Calculated properties

crystal	space group	system	theory	cell volume per atom [Å³ per atom]
Co₈SiGe	P4/m, #83	-	r²SCAN	11
barium zinc selenide (Ba₃ZnSe₄)	R3̄c, #167	-0.8% uniaxial strain along [0001]	SevenNet-0+D3(BJ) (machine-learned potential)	32